DFT results

BaNiIrO6 (space group P312)
functional: r2SCAN+U
m_e* in the ab plane: 16 m₀
electron effective mass m_e* along the c direction: 11 m₀

CuNbF6 (space group P-31c, trigonal)
functional: DFT (r2SCAN)
E_form: -2.82 eV/atom